Simulation summary

tetragonal Sr₄IrAu (space group P4/mmm)
functional: HSE
cell volume: 207.3 Å³
number of atoms in the cell: 6
volume per atom: 34.56 Å³

hexagonal CrN (chromium nitride) (space group P6̄m2)
functional: WC
unit cell volume: 15.80 Å³
number of atoms in the cell: 2

monoclinic Li₂SeI₆ (space group C2/m)
functional: r2SCAN+rVV10
unit-cell volume (Z = 2): 652.3 Å³

Hf3ZrC4 (space group I4/mmm)
functional: r²SCAN
unit cell volume: 202.2 Å³
number of formula units Z: 2

tetragonal WS₃ (tungsten trisulfide) (space group P4/nmm)
functional: PET-MAD-S 1.6 (machine-learned potential)
cell volume: 226.2 Å³
number of atoms in the cell: 8
volume per atom: 28.27 Å³

wurtzite gallium nitride
functional: SevenNet-l3i5 (machine-learned potential)
unit cell volume: 46.91 Å³
number of atoms in the cell: 4
volume per atom: 11.73 Å³

monoclinic Hf₅Ir (space group C2/m)
functional: OFR2
unit cell volume: 240.1 Å³
number of formula units Z: 2

tetragonal ordered Sn₀.₅Ge₀.₅O₂ (space group P4̄2₁m)
functional: GGA-PBEsol
cell volume (12 atoms): 129.4 Å³

tetragonal Mg₂NbIn₄ (space group I4/mmm)
functional: r²SCAN
conventional cell volume: 317.4 Å³
number of formula units Z: 2
volume per atom: 22.67 Å³

Au3TeSe3Br (space group R3m)
functional: GGA-PBEsol
remark: doubtful: it relaxed to a cell whose proportions differ from the given one's by over 8%
cell volume (hexagonal axes, Z = 3): 619.4 Å³

B2 VRu (space group Pm3̄m)
functional: LDA
cell volume V (2 atoms): 25.64 Å³

monoclinic Li₂MoO₃(TeO₃) (space group P2₁/c)
functional: PBE+U
unit cell volume: 509.2 Å³
number of formula units Z: 4
volume per atom: 12.73 Å³

Ag4BiSb3O4S4 (space group I4mm)
functional: SevenNet-l3i5+D3(BJ) (machine-learned potential)
unit cell volume: 537.9 Å³
number of atoms in the cell: 32

tetragonal MgHfSb (space group P4/nmm)
functional: r²SCAN
cell volume V (Z = 2): 136.3 Å³

rhombohedral Sc₂Ni₁₅Cu₂ (space group R3̄m)
functional: r²SCAN
unit cell volume (hexagonal axes): 676.0 Å³
number of formula units Z: 3

fcc aluminum
functional: EAM (force field)
conventional cell volume: 65.55 Å³
number of atoms in the cell: 4
volume per atom: 16.39 Å³

trigonal Sr₂PdC₃ (space group P3m1)
functional: r²SCAN
conventional cell volume: 252.4 Å³
number of formula units Z: 2

tetragonal Ca₃Ag₂Ge (space group P4/mmm)
functional: rMS-RPBEl
unit-cell volume (6 atoms): 153.7 Å³
volume per atom: 25.62 Å³

monoclinic V₂MoO₈ (space group Cm)
functional: r²SCAN
unit cell volume: 291.9 Å³
number of formula units Z: 2

Cu4HgF12 (space group Immm)
functional: r²SCAN
unit cell volume: 437.2 Å³
number of atoms in the cell: 34

rhombohedral CdIn₄P₄Se (space group R3m)
functional: LDA
cell volume (hexagonal axes, 30 atoms): 760.6 Å³

AgPd2O4 (space group Fd-3m)
functional: r²SCAN
unit cell volume: 709.5 Å³
number of formula units Z: 8

cubic WMn (space group Pm3̄m)
functional: r²SCAN
conventional cell volume (2 atoms): 27.74 Å³

tetragonal Cs₂MoCl₆ (cesium hexachloromolybdate(IV)) (space group I4/mmm)
functional: r2SCAN+rVV10
unit-cell volume: 528.7 Å³
number of formula units Z: 2
volume per atom: 29.37 Å³

AgBe4SbO7 (space group P63mc)
functional: r²SCAN
volume of the unit cell: 229.3 Å³
number of atoms in the cell: 26

triclinic C₁₆H₂₂Br₆F₂Sb₂Sn (space group P1̄)
functional: rVV10
cell volume V (49 atoms): 685.1 Å³

rhombohedral Na₂SrSnBr₆ (space group R3)
functional: GGA-PBEsol
unit cell volume (hexagonal axes, Z = 3): 975.8 Å³
volume per atom: 32.53 Å³

LaY3Mn4Si4 (space group P4mm)
functional: r2SCAN+rVV10
conventional cell volume (12 atoms): 238.4 Å³

orthorhombic ZrTi₂Fe (space group Cmcm)
functional: r²SCAN
cell volume (16 atoms): 274.4 Å³

orthorhombic VMo₅ (space group Cmmm)
functional: PET-OMat-S (machine-learned potential)
cell volume V: 184.5 Å³
number of atoms in the cell: 12
volume per atom: 15.37 Å³

tetragonal Ir₂Ga₂Al (space group I4/mmm)
functional: r²SCAN
volume of the unit cell: 140.8 Å³
number of atoms in the cell: 10

monoclinic Rb₆GaBAs₄ (space group C2)
functional: PET-MAD-S 1.6+D3(BJ) (machine-learned potential)
conventional cell volume: 883.2 Å³
number of formula units Z: 2